DFT results

formula	space group	method	result
Ba3P2S8	P-3m1	DFT (LDA)	volume of the unit cell 309.6 Å³; number of formula units Z 1
orthorhombic Ta4SiTe4	Pbam, No. 55	DFT (r2SCAN)	unit-cell volume (36 atoms) 1004 Å³